First-principles data

## Hf5Pd3 in P4/mmm
r2SCAN results
formation energy from the elements: -0.53 eV per atom

## Zr7Hf2Sc in No. 71
r2SCAN results
formation energy from the elements: 0.06 eV per atom

## Pt2CoSc in No. 123
r2SCAN results
formation energy from the elements: -0.85 eV per atom

## AuNi2MgN in No. 123
AM05 results
formation energy from the elements: -0.27 eV per atom